First-principles data

| Compound | Symmetry | System | Functional | Remark | Result |
|---|---|---|---|---|---|
| HgInUCl6 | P-31c, no. 163 | - | r2SCAN+rVV10 | - | magnitude of e²qQ/h at the Cl site 7.98 MHz; Cl NQR frequency ν_NQR (highest line) 4.38 MHz |
| ScTaP2 | R-3m, no. 166 | - | LDA | - | density of states within about 0.2 eV of the Fermi energy 0.376 states/eV per atom; Fermi velocity averaged over the Fermi surface 5.109 10⁵ m/s |
| Zr2WMn3 | R-3m, no. 166 | - | r2SCAN | - | compression modulus 142 GPa |
| LaIr4Zn8 | I4/mmm, no. 139 | - | r2SCAN | - | ε′(633 nm) -4.5; imaginary part of the dielectric function at 633 nm 8.9 |
| FeCoGe4 | Cmmm, no. 65 | - | OFR2 | - | density of states within about 0.4 eV of the Fermi energy 0.332 states/eV per atom; electron spin polarization in an energy window around EF 37.45 %; maximum site-projected spin moment 0.664 Bohr magnetons |
| HfNbB2 | Amm2, no. 38 | - | r2SCAN | - | absorption cross section per particle volume (C_abs/V) for a small sphere immersed in water, 400 to 700 nm 14 μm²/μm³; absorption cross section per particle volume (C_abs/V) for a small sphere immersed in water, 700 to 1350 nm 4.6 μm²/μm³ |
| a-Si–B–N–H (23 at.% Si, 29 at.% B, 25 at.% N and 23 at.% H, 1.845 g/cm3) | - | - | r2SCAN+rVV10 | a learned potential made the glass | specific heat capacity in the harmonic approximation at 500 K 1.28 kJ/(kg K); specific heat capacity in the harmonic approximation at 600 K 1.39 kJ/(kg K) |
| arsenopyrite-type FeAsTe | - | at 600 K | r2SCAN | - | κ_lat (a axis) 8.3 W/(m·K); LTC along the b-axis 8.8 W/(m·K); c-axis lattice thermal conductivity 9.2 W/(m·K) |